Simulation summary

We ran DFT (PBE) on Pd2NiCd (No. 25) and found that its volume of the unit cell is 61.29 Å³, its number of atoms in the cell is 4 and its volume per atom is 15.32 Å³.
When LiMoSb2O8 (No. 65) is calculated with r2SCAN+U, the unit cell volume (Z = 2) is 270.7 Å³ and the volume per atom is 11.28 Å³.
When ZrAu (No. 123) is calculated with DFT (r2SCAN), the unit-cell volume is 39.10 Å³ and the number of atoms in the cell is 2.
When B2 CuPd is calculated with PET-OMat-S (machine-learned potential), the volume of the unit cell (Z = 1) is 27.24 Å³.
We ran DFT (PBEsol) on Mg2ZnO3 (No. 71) and found that its volume of the conventional unit cell is 113.7 Å³ and its number of formula units Z is 2.
We ran revPBE+D3 on InSb2S4Cl (No. 12) and found that its unit cell volume is 741.8 Å³ and its number of atoms in the cell is 32.
We ran DFT (r2SCAN) on YAl3B2N6 (No. 8) and found that its cell volume V (24 atoms) is 255.8 Å³.
We ran r2SCAN+rVV10 on Sr2ZnO2Cl2 (No. 139) and found that its unit-cell volume (Z = 2) is 247.9 Å³.
We ran PET-MAD-S 1.6 (machine-learned potential) on Ta3Nb2C5 (No. 139) and found that its unit cell volume is 223.7 Å³ and its number of formula units Z is 2.
When LiBiTi2O6 (R3) is calculated with PET-OMAD-S (machine-learned potential), the unit cell volume (hexagonal axes, 30 atoms) is 339.0 Å³ and the volume per atom is 11.30 Å³.
When SnSiP2 (No. 122) is calculated with hybrid DFT (HSE06), the volume of the conventional unit cell is 342.2 Å³ and the number of atoms in the cell is 16.
We ran hybrid DFT (HSE06) on Tm4N3Se (R-3m) and found that its unit cell volume (hexagonal axes, 24 atoms) is 373.4 Å³.
When Mg2Au3Ag2Hg2 (No. 8) is calculated with MACE-MPA-0 (machine-learned potential), the cell volume V (18 atoms) is 340.1 Å³.
When SrGe(AsO4)2 (No. 12) is calculated with DFT (r2SCAN), the cell volume is 315.1 Å³ and the number of atoms in the cell is 24.
When HfZrCu2 (No. 99) is calculated with optB88-vdW, the cell volume V is 68.72 Å³, the number of formula units Z is 1 and the volume per atom is 17.18 Å³.
When Ge7Sn (No. 215) is calculated with DFT (r2SCAN), the unit cell volume is 194.6 Å³ and the number of atoms in the cell is 8.
We ran PET-OMat-S (machine-learned potential) on MgZn2SSe2 (No. 156) and found that its conventional cell volume (Z = 1) is 114.4 Å³.
We ran r2SCAN+D4 on Sr5Nb4O15 (P-3c1) and found that its unit cell volume is 635.0 Å³, its number of formula units Z is 2 and its volume per atom is 13.23 Å³.
When Ca3Al4Ga2 (No. 189) is calculated with DFT (r2SCAN), the conventional cell volume is 194.9 Å³ and the number of formula units Z is 1.
We ran DFT (PBEsol) on NaLiCl2 (No. 38) and found that its cell volume V (8 atoms) is 162.7 Å³.
We ran SG4 on NiRh2Cu5 (No. 47) and found that its unit cell volume is 95.49 Å³ and its number of formula units Z is 1.
When HgIn2Te3I2 (No. 5) is calculated with r2SCAN+rVV10, the unit-cell volume (Z = 2) is 603.2 Å³ and the volume per atom is 37.70 Å³.
We ran DFT (PBEsol) on half-Heusler LiZnAs (No. 216) and found that its unit-cell volume (Z = 4) is 203.6 Å³ and its volume per atom is 16.96 Å³.
When ZrRuV (No. 189) is calculated with PET-MAD-S 1.6 (machine-learned potential), the volume of the unit cell (9 atoms) is 151.6 Å³ and the volume per atom is 16.84 Å³.
When SrCaZn2Sn2 (No. 156) is calculated with DFT (PBEsol), the unit cell volume is 146.1 Å³ and the number of formula units Z is 1.
We ran DFT (r2SCAN) on NiCu5Zn2 (No. 55) and found that its unit cell volume (Z = 2) is 187.4 Å³.
When RbScTi2O6 (No. 148) is calculated with PBE0, the cell volume (hexagonal axes, 30 atoms) is 483.3 Å³.
We ran PET-OMAD-S (machine-learned potential) on layered LiNbO2 and found that its conventional cell volume is 75.17 Å³, its number of atoms in the cell is 8 and its volume per atom is 9.397 Å³.
When SnS3 (No. 129) is calculated with DFT (r2SCAN), the unit cell volume is 175.2 Å³ and the number of formula units Z is 2.
When NbI3Br (C2/m) is calculated with r2SCAN+rVV10, the volume of the conventional unit cell is 698.2 Å³ and the number of atoms in the cell is 20.
When Sr3AlHfTaO9 (No. 156) is calculated with DFT (r2SCAN), the volume of the conventional unit cell is 187.7 Å³ and the number of atoms in the cell is 15.
We ran DFT (PBEsol) on LaNi2Si2 (No. 139) and found that its unit cell volume (Z = 2) is 158.8 Å³ and its volume per atom is 15.88 Å³.